Calculated properties

β-LiAg [Pm3̄m] | LAK | unit cell volume (Z = 1): 34.42 Å³
Sn₃As₂Te₂S₄ [R3̄m] | r2SCAN+rVV10 | volume of the conventional unit cell (hexagonal axes, Z = 3): 817.1 Å³ | volume per atom: 24.76 Å³
Rh3SnTe5 [P2/m] | DFT (r2SCAN) | cell volume: 425.0 Å³ | number of atoms in the cell: 18
NbSiCSn [R3m] | rev-vdW-DF2 | unit cell volume (hexagonal axes, Z = 6): 402.8 Å³
TaMo2Si2C5 [P3m1] | DFT-PBEsol | unit cell volume (Z = 1): 118.5 Å³
Mg₃Ta₈Os₃Ir₅Al₃Sn₅ [R3m] | DFT (r2SCAN) | volume of the conventional unit cell (hexagonal axes): 1453 Å³ | number of formula units Z: 3 | volume per atom: 17.94 Å³
InAlGa₂O₆ [Cm] | DFT (LDA) | volume of the unit cell (20 atoms): 217.1 Å³ | volume per atom: 10.86 Å³
Cd₃HgZn₂Te₆ [Cm] | PET-OMAD-S (machine-learned potential) | cell volume: 771.3 Å³ | number of formula units Z: 2 | volume per atom: 32.14 Å³
RbK₂Cu₃As₂ [R3̄m] | DFT (LDA) | unit cell volume (hexagonal axes, Z = 3): 547.8 Å³
CsPbInBr₅Cl [P1] | DFT-PBEsol | unit cell volume (Z = 1): 362.6 Å³
Sc₃MgN [Cm] | DFT (r2SCAN) | volume of the unit cell: 381.4 Å³ | number of formula units Z: 4 | volume per atom: 19.07 Å³
CoPtF6 [R-3] | PBEsol+U | unit cell volume (hexagonal axes, Z = 3): 295.2 Å³